Simulation summary

r2SCAN meta-GGA gives Li1 Mg1 Zr1 (space group #129) a volume of the conventional unit cell of 130.7 Å³ and a number of atoms in the cell of 6.